Simulation summary

Within r²SCAN+D3(BJ)-ATM+SOC, HfNbTi3C5 in I4mm, #107 is found to have a density of electronic states g(E) within roughly 0.2 eV on either side of the Fermi level of 0.209 states/eV per atom.